First-principles data

r2SCAN predicts that InBiLi$_{2}$S$_{4}$ in #13 has a static dielectric constant ε$_{0}$ of 72.5.